DFT results

According to DFT-LDA, Cs2 Si1 Zn1 (Cmcm, #63) has a calculated minimum direct band gap of 0.447 eV.

At the r2SCAN+rVV10 with HSE06 band edges level, the trigonal HfS2 (0001)/cubic Ge (111) heterojunction shows a valence-band offset (HfS2 minus Ge) of -0.90 eV and a conduction-band offset (HfS2 minus Ge) of 0.27 eV.

At the Meep, on r2SCAN+U with the gap of HSE06 level, O11 Ti3 V2 (C2/c, #15) shows a wire-grid polarisation extinction ratio for 248 nm light of 49.1 dB and a wire-grid polarizer transmittance at 248 nm of 40 %.

According to r2SCAN+rVV10, C11H16N2O3 (P-1, #2) has an effective electron mass at 10° to the [10−1] direction of 5.8 mₑ and an effective electron mass at 22° to the [1−10] direction of 14 mₑ.